{"compound": "MgCd2As2", "space_group": "No. 142", "method": "r2SCAN", "bulk modulus B [GPa]": 54}
{"compound": "Sc4IrCu3", "space_group": "No. 123", "method": "r2SCAN", "theoretical bandgap energy [eV]": 0.00}
{"compound": "La2Si2O7", "space_group": "No. 1", "system": "for T = 300 K", "method": "r2SCAN", "lattice thermal conductivity along the a axis within a single 100 nm grain [W/(m K)]": 1.9, "b-axis lattice thermal conductivity of a single 100 nm grain [W/(m K)]": 1.6, "κ_L along c in a single 100 nm grain [W/(m K)]": 1.4}
{"compound": "CaPtAu3", "space_group": "No. 63", "method": "r2SCAN", "free-carrier plasma frequency [eV]": 3.98, "root-mean-square Fermi velocity [×10⁵ m/s]": 5.94, "resistivity–mean free path product (ρλ) [×10⁻¹⁶ Ω m²]": 20.0, "smallest intraband plasma frequency [eV]": 3.47, "highest plasma frequency ω_p in any direction [eV]": 4.27, "ρ × λ (best axis) [×10⁻¹⁶ Ω m²]": 17.2}
{"compound": "TiAu4", "space_group": "No. 87", "system": "-1.5% [100] uniaxial strain", "method": "HSE06", "theoretical bandgap energy [eV]": 0.00}
{"compound": "Zn3CdO2S2", "space_group": "C2", "system": "+3% biaxial strain in the (001) plane", "method": "PBEsol", "remark": "doubtful", "mean electronic dielectric constant ε_∞": 6.466, "isotropically averaged refractive index n(λ → ∞)": 2.543}
{"compound": "LaNiCuAl2", "space_group": "No. 129", "method": "r2SCAN", "free-carrier plasma frequency [eV]": 4.30, "root-mean-square Fermi velocity [×10⁵ m/s]": 3.95, "resistivity–mean free path product (ρλ) [×10⁻¹⁶ Ω m²]": 11.3, "smallest intraband plasma frequency [eV]": 3.01, "highest plasma frequency ω_p in any direction [eV]": 4.81, "ρ × λ (best axis) [×10⁻¹⁶ Ω m²]": 8.77}
{"compound": "PdSi (011)/Au (111) interface", "method": "r2SCAN+rVV10", "work of separation [J/m²]": 2.42, "work of adhesion (capped at twice the metal surface energy) [J/m²]": 2.42, "wetting angle θ [°]": 12, "equilibrium interfacial distance d_0 [angstrom]": 1.81}
{"compound": "Ba3InRuIrO9", "space_group": "P63mc", "method": "r2SCAN", "elastic tensor component C11 [GPa]": 215, "elastic tensor component C12 [GPa]": 81.4, "elastic tensor component C13 [GPa]": 80.8, "elastic tensor component C33 [GPa]": 235, "elastic tensor component C44 [GPa]": 22.1}
{"compound": "Zn2Ti3O8", "space_group": "No. 143", "method": "DD-RSH-CAM with spin-orbit coupling", "offset of the lowest direct gap above the band gap calculated with DD-RSH-CAM [eV]": 0.14}
{"compound": "NbVCo2Si2", "space_group": "No. 6", "method": "r2SCAN", "theoretical bandgap energy [eV]": 0.82}
{"compound": "TiNbAlC", "space_group": "No. 187", "method": "r2SCAN", "free-carrier plasma frequency [eV]": 3.20, "root-mean-square Fermi velocity [×10⁵ m/s]": 4.21, "resistivity–mean free path product (ρλ) [×10⁻¹⁶ Ω m²]": 21.9, "smallest intraband plasma frequency [eV]": 2.52, "highest plasma frequency ω_p in any direction [eV]": 3.49, "ρ × λ (best axis) [×10⁻¹⁶ Ω m²]": 20.4}
{"compound": "C9H11NOS", "space_group": "No. 2", "method": "r2SCAN+rVV10", "elastic tensor component C11 [GPa]": 15.2, "elastic tensor component C12 [GPa]": 9.7, "elastic tensor component C13 [GPa]": 9.3, "elastic tensor component C22 [GPa]": 13.3, "elastic tensor component C23 [GPa]": 5.5, "elastic tensor component C33 [GPa]": 29.8}
{"compound": "La3Rh2Ga3", "space_group": "P-62m", "method": "r2SCAN", "real part of the dielectric function at 633 nm": -5.6, "imaginary part of the dielectric function at 633 nm": 15}
{"compound": "Hf2Ni9Ga", "space_group": "No. 123", "method": "r2SCAN", "Fermi-level DOS including spin-orbit effects [per eV per atom]": 0.39}
{"compound": "LaTeF", "space_group": "No. 187", "method": "r2SCAN", "La 5d PDOS per atom integrated over occupied states": 1.5, "band center ε_5d − E_VBM of occupied La states [eV]": -3.43, "La 4f PDOS per atom integrated over occupied states": 0.2, "band center ε_4f − E_VBM of occupied La states [eV]": -2.56, "Te 5s PDOS per atom integrated over occupied states": 1.7, "band center ε_5s − E_VBM of occupied Te states [eV]": -10.14}